Calculated properties

Formula	Symmetry	Theory	Result
Ca2TaVO6	No. 2	r2SCAN+U	C45 -4.6 GPa; C46 1.6 GPa; C56 3.6 GPa
La5In3O	I4/mcm	r2SCAN meta-GGA	C11 84.6 GPa; C12 23.0 GPa; C13 36.4 GPa; C33 59.6 GPa; C44 33.3 GPa; C66 28.8 GPa